Crystal	Symmetry	Theory	Mean distance from Ag to its 4 nearest neighbours [Å]
Ag2HgGeSe3Te	No. 8	r2SCAN	2.672